Simulation summary

We ran r2SCAN meta-GGA on YMoSi [Pnma] and found that its interband ε2 (3 eV) is 14 and its interband ε2 (5 eV) is 7.9. We ran DFT (PBEsol) on zinc blende beryllium monosulfide (+2% equibiaxial strain in (110), other strain components zero) and found that its lowest optical phonon at the zone centre (negative if imaginary) is 537.2 cm⁻¹. We ran r2SCAN meta-GGA on BaAuGa2Ge [I4mm] and found that its permittivity at 633 nm (ε1) is 2.8 and its permittivity at 633 nm (ε2) is 26. We ran HISS on Cs3Rb2AuBi2 [R-3m] and found that its calculated widest gap near the Fermi level is 1.174 eV and its calculated gap between filled and empty levels is 1.174 eV. We ran SCAN on GaAl2As2Sb [Cm] and found that its volume is 24.7 Å³/atom. We ran PBEsol + spin-orbit coupling on LiLaSn2 [Cmcm] and found that its resistivity rise at 300 K is 0.35 % per K, its resistivity at 77 K is 11 μΩ cm, its resistivity of 8nm wire along best of three axes at 300 K is 67 μΩ cm, its current weighted mean free path at 300 K is 7.2 nm, its Drude lifetime at 300 K is 12 fs and its electronic thermal conductivity by Wiedemann Franz at 300 K is 15 W/(m K). We ran r2SCAN meta-GGA on CaB5O7F3 [Cmc21] and found that its bulk over shear modulus is 1.20, its longitudinal sound speed is 6.24 km/s, its transverse sound speed is 3.92 km/s, its mean sound speed is 4.32 km/s, its Debye temperature is 591 K and its minimum lattice thermal conductivity is 1.7 W/(m K). We ran r2SCAN meta-GGA on ErOsB4 [Pbam] and found that its mean Bader basin volume (Er) is 12.7 Å³, its mean Bader basin volume (Os) is 15.2 Å³ and its mean Bader basin volume (B) is 8.1 Å³.